According to r2SCAN shifted to the HSE06 gap, CeAgNSe (space group P4/nmm) has a refractive index extrapolated to infinite wavelength of 3.27, an ε$_{inf}$ of 10.7, an index of refraction at 589 nm of 4.28, a zero-frequency electronic birefringence Δn(0) of 0.017, a 589 nm birefringence of 0.340 and an optical absorption edge at 1 μm⁻¹ (direct transitions only) of 1.65 eV.

At the DFT (r2SCAN) level, KAgNpS$_{3}$ (space group Cmcm) (T = 300 K) shows a phonon thermal conductivity in the a direction inside one 100 nm grain of 2.0 W m⁻¹ K⁻¹, a b-axis lattice thermal conductivity of a single 100 nm grain of 0.43 W m⁻¹ K⁻¹ and an intragranular κ$_{lat}$ along the c axis (grain size 100 nm) of 1.7 W m⁻¹ K⁻¹.

At the r2SCAN+rVV10 level, BaYbMgAs$_{2}$ (space group Cmc2$_{1}$) shows a mean Bader charge on barium atoms of 1.30 e, a mean Bader charge on ytterbium atoms of 1.35 e, a mean Bader charge on magnesium atoms of 1.55 e and a mean Bader charge on arsenic atoms of -2.10 e.

At the PBE0 level, hydrogen in an interstitial position complexed with a titanium substitutional on aluminum in corundum (alumina) shows an association energy (Ti$_\text{Al}^{+1}$ + H$_\text{i}^{+1}$ → (Ti$_\text{Al}$-H$_\text{i}$)$^{+2}$, positive = bound) of -0.40 eV, an association energy (Ti$_\text{Al}^{0}$ + H$_\text{i}^{+1}$ → (Ti$_\text{Al}$-H$_\text{i}$)$^{+1}$, positive = bound) of 0.12 eV, an association energy (Ti$_\text{Al}^{0}$ + H$_\text{i}^{0}$ → (Ti$_\text{Al}$-H$_\text{i}$)$^{0}$, positive = bound) of 2.00 eV, an association energy (Ti$_\text{Al}^{0}$ + H$_\text{i}^{-1}$ → (Ti$_\text{Al}$-H$_\text{i}$)$^{-1}$, positive = bound) of 1.35 eV and an association energy (Ti$_\text{Al}^{-1}$ + H$_\text{i}^{-1}$ → (Ti$_\text{Al}$-H$_\text{i}$)$^{-2}$, positive = bound) of 0.45 eV.

According to r2SCAN+SOC, electrons in ordered Ga$_{0.5}$Al$_{1.5}$O$_{3}$ (space group R$\bar{3}$) has a peak thermoelectric power factor per relaxation time at 300 K of 2.6 ×10¹⁰ W/(m K² s), a peak thermoelectric power factor per relaxation time at 600 K of 7.1 ×10¹⁰ W/(m K² s) and a peak thermoelectric power factor per relaxation time at 900 K of 13 ×10¹⁰ W/(m K² s).

According to DFT (r2SCAN), HfTi2N (space group Cmmm) has an atomic volume of 14.8 Å³/atom.

At the r2SCAN+SOC level, TlHoS$_{2}$ (space group R$\bar{3}$m) shows a ratio of electrical conductivity to relaxation time at 900 K without doping of 0.00045 ×10¹⁸ per Ω m s.

According to DFT (r2SCAN), NbRhCuGa (space group F$\bar{4}$3m) has a mean Bader charge on niobium atoms of 1.24 e, a mean Bader charge on rhodium atoms of -1.16 e, a mean Bader charge on copper atoms of -0.23 e and a mean Bader charge on gallium atoms of 0.14 e.

According to DFT (PBEsol), Hg4SSe2Te (space group P3m1) has a lowest ω$_{opt}$(Γ) (< 0 if imaginary) of 16.36 cm-1, a κ$_{l}$,avg (300 K) of 0.515 W m⁻¹ K⁻¹, an in-plane (⊥ c) lattice thermal conductivity at 300 K of 0.523 W m⁻¹ K⁻¹ and a directionally averaged lattice thermal conductivity at 300 K without isotope scattering of 0.515 W m⁻¹ K⁻¹.

At the r2SCAN+rVV10 with HSE06 band edges level, Ga vacancy in GaS (space group R-3m) (remark: further charges may be stable) shows a zero-phonon energy for hole capture at a centre of charge -3 of 2.02 eV, a reorganisation energy λ for hole capture by a centre of charge -3 of 0.46 eV, an average phonon energy for hole capture in charge state -3 of 15 meV, a Huang–Rhys factor (lower bound) for hole capture in the -3 charge state of 29.6, a classical NMP hole-capture barrier (initial charge state -3) of 1.34 eV and a vertical emission energy for radiative hole capture by the -3 state of 1.57 eV.

At the DFT (r2SCAN) level, ordered W$_{1.5}$Mo$_{0.5}$CuCo$_{5}$ (space group P4/mmm) (under an applied pressure of 5 GPa) shows a calculated bandgap of 0.00 eV.

According to DFT (PBEsol), BaAl$_{2}$Ga$_{2}$O$_{7}$ (space group P6$_{3}$/m) (under an applied pressure of 6 GPa) has an average electron effective mass of 0.37 m_e.